Cu(NO3)2 (Pmn21) was studied in r2SCAN, where its phonon free energy F_ph(50 K) equals 103 meV per atom, its phonon free energy F_ph(100 K) equals 101 meV per atom, its phonon free energy F_ph(200 K) equals 90 meV per atom, its phonon free energy F_ph(298 K) equals 73 meV per atom, its phonon free energy F_ph(600 K) equals -9 meV per atom and its phonon free energy F_ph(1000 K) equals -167 meV per atom.